{"formula": "NbRh", "sg": "P4/mmm", "xc": "r2SCAN", "volume of the unit cell (Z = 1) [Å³]": 31.27}
{"formula": "LaScRu", "sg": "P4/nmm", "xc": "PET-MAD-S 1.6 (machine-learned potential)", "remark": "doubtful: it relaxed to a cell whose proportions differ from the given one's by over 8%", "volume of the conventional unit cell (6 atoms) [Å³]": 139.8}
{"formula": "TaVC2", "sg": "P4/mmm, No. 123", "xc": "PBE", "unit-cell volume [Å³]": 41.05, "number of formula units Z": 1}
{"formula": "Ru15IrSi16", "sg": "Fm-3m, No. 225", "xc": "r2SCAN", "unit cell volume (Z = 4) [Å³]": 1591}
{"formula": "ZnCl2", "sg": "Pna21, No. 33", "xc": "r2SCAN+rVV10", "volume of the unit cell (12 atoms) [Å³]": 289.8, "volume per atom [Å³]": 24.15}
{"formula": "Rb2ZnCl2Br2", "sg": "I4/mmm, No. 139", "xc": "HSE06", "unit-cell volume [Å³]": 434.0, "number of formula units Z": 2}
{"formula": "AgCuHgGeSe4", "sg": "Aem2, No. 39", "xc": "PBEsol", "unit cell volume [Å³]": 782.7, "number of atoms in the cell": 32, "volume per atom [Å³]": 24.46}
{"formula": "NbW2Mo8", "sg": "C2/m, No. 12", "xc": "PBEsol", "volume of the conventional unit cell (Z = 2) [Å³]": 341.6, "volume per atom [Å³]": 15.53}
{"formula": "As2Pb2O7", "sg": "Fd-3m, No. 227", "xc": "r2SCAN", "unit cell volume (88 atoms) [Å³]": 1095}
{"formula": "AgAl3", "sg": "Pmmm, No. 47", "xc": "SG4", "unit cell volume [Å³]": 65.26, "number of formula units Z": 1}
{"formula": "Cs6CdO4", "sg": "P63mc", "xc": "r2SCAN+rVV10", "unit cell volume (22 atoms) [Å³]": 562.5}
{"formula": "Ru2Si", "sg": "P63/mmc", "xc": "PBE", "conventional cell volume (Z = 2) [Å³]": 80.71, "volume per atom [Å³]": 13.45}
{"formula": "GeSi", "sg": "P-3m1, No. 164", "xc": "r2SCAN", "conventional cell volume [Å³]": 257.2, "number of formula units Z": 6}
{"formula": "Sr3ZrO5", "sg": "Pnma", "xc": "r2SCAN", "volume of the unit cell (36 atoms) [Å³]": 582.5}
{"formula": "KAc2Pd2Pt", "sg": "Cmcm, No. 63", "xc": "r2SCAN+rVV10", "unit cell volume [Å³]": 674.4, "number of atoms in the cell": 24}
{"formula": "UOTe", "sg": "P4/nmm, No. 129", "xc": "SevenNet-l3i5 (machine-learned potential)", "volume of the unit cell [Å³]": 121.4, "number of formula units Z": 2}
{"formula": "YSc2AlN4", "sg": "Cccm, No. 66", "xc": "PBEsol", "unit cell volume (32 atoms) [Å³]": 366.2}
{"formula": "Al3GaPAs3", "sg": "Pmm2", "xc": "LDA", "volume of the unit cell [Å³]": 173.3, "number of formula units Z": 1}
{"formula": "Al3B2NAs4", "sg": "R3m, No. 160", "xc": "SOGGA", "cell volume (hexagonal axes, Z = 3) [Å³]": 483.4, "volume per atom [Å³]": 16.11}
{"formula": "A15-type V3Ge", "xc": "r2SCAN+rVV10", "unit cell volume (8 atoms) [Å³]": 105.4}
{"formula": "In2Ge2O7", "sg": "Fd-3m", "xc": "r2SCAN", "volume of the unit cell (88 atoms) [Å³]": 924.0}
{"formula": "Pd3PtTe4", "sg": "P-3m1, No. 164", "xc": "PBEsol", "cell volume V (8 atoms) [Å³]": 168.9}
{"formula": "Pt3Se2S6", "sg": "P1, No. 1", "xc": "PBEsol", "unit-cell volume [Å³]": 197.2, "number of formula units Z": 1}
{"formula": "Ta3Nb2Au", "sg": "P4/mmm, No. 123", "xc": "AM05", "unit cell volume [Å³]": 104.7, "number of formula units Z": 1}
{"formula": "ordered Rb0.5K0.5LiTe", "sg": "P4mm, No. 99", "xc": "r2SCAN+rVV10", "unit cell volume [Å³]": 184.4, "number of atoms in the cell": 6}
{"formula": "MgP2O6", "sg": "P-31m, No. 162", "xc": "r2SCAN+D4", "unit cell volume (9 atoms) [Å³]": 76.71}
{"formula": "ordered In0.5Ga0.5P0.25As0.75", "sg": "F-43m, No. 216", "xc": "HSE06", "volume of the conventional unit cell [Å³]": 1600, "number of atoms in the cell": 64, "volume per atom [Å³]": 24.99}
{"formula": "Sr2CrWO6", "sg": "C2/m, No. 12", "xc": "r2SCANh", "unit cell volume (Z = 2) [Å³]": 238.8}
{"formula": "FrPaF6", "sg": "R-3, No. 148", "xc": "r2SCAN", "unit-cell volume (hexagonal axes, 24 atoms) [Å³]": 487.7}
{"formula": "CeAg2UO2Se2", "sg": "P4mm, No. 99", "xc": "r2SCAN", "unit cell volume (Z = 1) [Å³]": 154.3}
{"formula": "PtNiGeSi", "sg": "Pmm2", "xc": "HSEsol", "unit cell volume [Å³]": 53.65, "number of atoms in the cell": 4, "volume per atom [Å³]": 13.41}
{"formula": "Ba2SrS3", "sg": "P-3m1, No. 164", "xc": "r2SCAN", "unit cell volume (Z = 1) [Å³]": 187.4}